Simulation summary

| Formula | Space group | Case | Functional | Remark | Result |
|---|---|---|---|---|---|
| ferroelectric orthorhombic zirconium oxide | - | vacancy on the zirconium sublattice (VZr) | DFT-HSE06 | - | double acceptor level (-1/-2) above Ev 1.83 eV; double acceptor level (-1/-2) below Ec 3.67 eV; transition level (-2/-4) above Ev 1.91 eV; transition level (-2/-4) below Ec 3.59 eV |
| monoclinic Ga4MgO7 | #15 | vacancy on the magnesium sublattice (VMg) | DFT-HSE06 | further charges may be stable | double donor level (+2/+1) above Ev 1.33 eV; double donor level (+2/+1) below Ec 3.17 eV; transition level (+1/-1) above Ev 1.67 eV; transition level (+1/-1) below Ec 2.83 eV; double acceptor level (-1/-2) above Ev 1.80 eV; double acceptor level (-1/-2) below Ec 2.70 eV |
| Na2Ba2UO2S4 | P-1 | N on S's site, site 2i at 0.1 0.2 0.62 | DFT-HSE06 | - | donor level (+1/0) above Ev 0.17 eV; donor level (+1/0) below Ec 2.38 eV; acceptor level (0/-1) above Ev 0.77 eV; acceptor level (0/-1) below Ec 1.78 eV |
| hexagonal gallium(III) nitride | - | fluorine at an interstitial site (F_i) | r2SCAN with HSE06 band edges | - | transition level (+1/-1) above Ev 0.57 eV; transition level (+1/-1) below Ec 2.62 eV |
| glassy GeO2 | - | chlorine at an interstitial site (Cl_i), ⟨…⟩ over sites | DFT-HSE06 | this method failed its lab check; a learned potential made the glass | donor level (+1/0) above Ev 2.09 eV; donor level (+1/0) below Ec 3.14 eV; acceptor level (0/-1) above Ev 2.24 eV; acceptor level (0/-1) below Ec 2.98 eV; transition level (+1/-1) above Ev 2.16 eV; transition level (+1/-1) below Ec 3.06 eV |
| monoclinic Zn2As2O7 (zinc pyroarsenate) | #15 | vacancy on the arsenic sublattice (VAs), Wyck. 8f, x/a = 0.1, y/b = 0.0, z/c = 0.31 | r2SCAN with HSE06 band edges | - | double acceptor level (-1/-2) above Ev 2.98 eV; double acceptor level (-1/-2) below Ec 1.21 eV |
| orthorhombic BaO3Sr2 | #71 | vacancy on the oxygen sublattice (VO), Wyck. 2d, x/a = 0.5, y/b = 0, z/c = 0.5 | DD-RSH-CAM | further charges may be stable | double donor level (+2/+1) above Ev 2.97 eV; double donor level (+2/+1) below Ec 2.42 eV; donor level (+1/0) above Ev 4.51 eV; donor level (+1/0) below Ec 0.88 eV |
| AlN | P42/mnm | N on Al's site | DFT-HSE06 | - | double donor level (+2/+1) above Ev 1.02 eV; double donor level (+2/+1) below Ec 4.18 eV; donor level (+1/0) above Ev 2.31 eV; donor level (+1/0) below Ec 2.89 eV; acceptor level (0/-1) above Ev 2.59 eV; acceptor level (0/-1) below Ec 2.61 eV |
| hexagonal lanthanum(III) oxide | - | germanium–oxygen complex (Ge_La–O_i) | PBE0 | the host may rearrange around Ge_La–O_i(-3); some electrons of Ge_La–O_i(-5) may be the host's own; the host may rearrange around Ge_La–O_i(-5) | transition level (-3/-5) above Ev 5.24 eV |
| trigonal BaBiO6Sb | #163 | substitutional silicon impurity at the antimony site (SiSb) | r2SCAN with HSE06 band edges | further charges may be stable | acceptor level (0/-1) above Ev 1.93 eV; acceptor level (0/-1) below Ec 1.43 eV |
| 8H-silicon carbide | - | vacancy on the silicon sublattice (VSi), 2b site (1/3, 2/3, 0.12) | DFT-HSE06 | - | double donor level (+2/+1) above Ev 1.47 eV; double donor level (+2/+1) below Ec 1.19 eV |
| tetragonal CdMg2O4Zn | #121 | substitutional aluminum impurity at the magnesium site (AlMg) | r2SCAN with HSE06 band edges | further charges may be stable | donor level (+1/0) above Ev 2.92 eV; donor level (+1/0) below Ec 0.07 eV |
| hexagonal O9Si3SnSr | #188 | substitutional aluminum impurity at the silicon site (AlSi) | r2SCAN with HSE06 band edges | further charges may be stable | acceptor level (0/-1) above Ev 1.97 eV; acceptor level (0/-1) below Ec 3.76 eV |
| tetragonal B2C2Ca | #140 | substitutional lithium impurity at the calcium site (LiCa) | DFT-HSE06 | - | acceptor level (0/-1) above Ev 0.02 eV; acceptor level (0/-1) below Ec 0.97 eV |
| orthorhombic Cd4SSe3 | #31 | substitutional iron impurity at the cadmium site (FeCd), Wyckoff position 2a (0, 0.83, 0.48) | DFT-HSE06 | - | donor level (+1/0) above Ev 0.47 eV; donor level (+1/0) below Ec 1.26 eV |
| triclinic La4O12Zr3 | #1 | substitutional nickel impurity at the zirconium site (NiZr), Wyckoff position 1a (0.84, 0.7, 0.46) | DFT-HSE06 | - | triple acceptor level (-2/-3) above Ev 4.21 eV; triple acceptor level (-2/-3) below Ec 1.27 eV; transition level (-3/-4) above Ev 5.21 eV; transition level (-3/-4) below Ec 0.26 eV |
| Ba3Sn2P4 | P21/c | S on P's site, site 4e at 0.07 0.68 0.2 | DD-RSH-CAM | further charges may be stable | transition level (+1/-1) above Ev 1.32 eV; transition level (+1/-1) below Ec 0.10 eV |
| monoclinic C15H10CdO6 | #13 | vacancy on the hydrogen sublattice (VH), 4g (0.47, 0.07, 0.1) | DFT-HSE06 | - | donor level (+1/0) above Ev 0.18 eV; donor level (+1/0) below Ec 3.13 eV |
| cubic CdS4Zn3 | #215 | vacancy on the cadmium sublattice (VCd) | DFT-HSE06 | further charges may be stable | transition level (+4/+2) above Ev 0.03 eV; transition level (+4/+2) below Ec 2.91 eV; transition level (+2/0) above Ev 0.70 eV; transition level (+2/0) below Ec 2.24 eV; transition level (0/-2) above Ev 1.13 eV; transition level (0/-2) below Ec 1.81 eV |
| hexagonal CuS7SnTb3 | #173 | substitutional magnesium impurity at the copper site (MgCu) | r2SCAN with HSE06 band edges | further charges may be stable; 4f levels left out | transition level (+1/-1) above Ev 2.09 eV; transition level (+1/-1) below Ec 0.47 eV |
| AgHg2GaS4 | I-42m | Mg on Ga's site | r2SCAN with HSE06 band edges | - | acceptor level (0/-1) above Ev 0.21 eV; acceptor level (0/-1) below Ec 0.98 eV |
| rhombohedral AlInSb2 | #160 | substitutional carbon impurity at the antimony site (CSb), Wyckoff position 3a (0, 0, 0.62) | r2SCAN+rVV10 with HSE06 band edges | - | acceptor level (0/-1) above Ev 0.03 eV; acceptor level (0/-1) below Ec 1.13 eV |
| CaCuP | P63/mmc | interstitial Ca | r2SCAN with HSE06 band edges | further charges may be stable | double donor level (+2/+1) above Ev 0.28 eV; double donor level (+2/+1) below Ec 0.14 eV; donor level (+1/0) above Ev 0.38 eV; donor level (+1/0) below Ec 0.03 eV |
| K6Na3GaSb4 | P63/mmc | Ga vacancy | r2SCAN+rVV10 with HSE06 band edges | further charges may be stable | double donor level (+2/+1) above Ev 0.14 eV; double donor level (+2/+1) below Ec 1.24 eV; transition level (+1/-1) above Ev 1.02 eV; transition level (+1/-1) below Ec 0.36 eV |
| bromellite (beryllia) | - | substitutional fluorine impurity at the oxygen site (FO) | DFT-r2SCAN | some electrons of F_O(-3) may be the host's own | transition level (-1/-3) above Ev 8.18 eV |
| PdSe2O5 | C2/c | N on O's site, site 8f at 0.13 0.23 0.51 | r2SCAN+rVV10 with HSE06 band edges | - | acceptor level (0/-1) above Ev 1.52 eV; acceptor level (0/-1) below Ec 1.34 eV |
| chalcopyrite silver gallium telluride | - | vacancy on the silver sublattice (VAg) | r2SCAN+rVV10 with HSE06 band edges | - | acceptor level (0/-1) above Ev 0.03 eV |
| Y3Al5O12 garnet | - | substitutional copper impurity at the yttrium site (CuY) | DD-RSH-CAM | - | double acceptor level (-1/-2) above Ev 5.98 eV; double acceptor level (-1/-2) below Ec 2.17 eV |
| orthorhombic CuGaLa2Se5 | #36 | substitutional magnesium impurity at the copper site (MgCu) | DFT-HSE06 | further charges may be stable | donor level (+1/0) above Ev 1.39 eV; donor level (+1/0) below Ec 0.01 eV |
| rhombohedral BaMg(CO3)2 (barium magnesium carbonate) | #167 | substitutional fluorine impurity at the oxygen site (FO) | r2SCAN with HSE06 band edges | - | donor level (+1/0) above Ev 3.27 eV; donor level (+1/0) below Ec 3.01 eV; acceptor level (0/-1) above Ev 3.46 eV; acceptor level (0/-1) below Ec 2.82 eV |
| amorphous Ga2O3 | - | Sn on Ga's site, mean over sites | DFT-r2SCAN | the same calculation in HSE06 failed its lab check; a learned potential made the glass | donor level (+1/0) above Ev 2.83 eV; acceptor level (0/-1) above Ev 2.23 eV; transition level (+1/-1) above Ev 2.61 eV |
| monoclinic CuNbO3 | #14 | substitutional nitrogen impurity at the oxygen site (NO), 4e Wyckoff site, (x, y, z) = (0.05, 0.06, 0.81) | DFT-HSE06 | - | acceptor level (0/-1) above Ev 0.91 eV; acceptor level (0/-1) below Ec 0.90 eV |